formula; symmetry; theory; result
Bi2BrCl5; P1, triclinic; DFT-PBE; magnetic moment per formula unit 0.00 μB
TiMnCoGa; F-43m, cubic; DFT-r2SCAN; net moment per formula unit 4.46 μB
Sn16O31Se; Fmm2, orthorhombic; r2SCANh; net magnetic moment 0.00 μB per formula unit
Sr5Ti2N6; P-1, triclinic; DFT-r2SCAN; magnetic moment per formula unit 0.00 μB
CsTaI6; C2/c, monoclinic; r2SCAN+rVV10; magnetic moment 0.00 μB per formula unit
Eu(OH)2·H2O; P21/m; DFT-r2SCAN; magnetic moment 7.00 μB/formula unit
CaTeI; P21/c, monoclinic; r2SCAN+rVV10; net moment 0.00 μB per formula unit
CuPt2S4; P2/m, monoclinic; DFT-r2SCAN; total magnetic moment per formula unit 0.00 μB